Calculations on Mg2Ni4Si3 (magnesium nickel silicide) [Cmce, #64] with r²SCAN yield a permittivity at 633 nm (ε1) of -4.5 and a permittivity at 633 nm (ε2) of 16.